crystal; symmetry; method; V/N [Å³/atom]
orthorhombic AcAsTe; Pnma; r²SCAN+rVV10; 31.1
YNbB4; Cmmm; DFT-PBE; 11.0